monoclinic Li2SnSe3 in No. 9 | r2SCAN meta-GGA | Bader charge of Se -1.03 e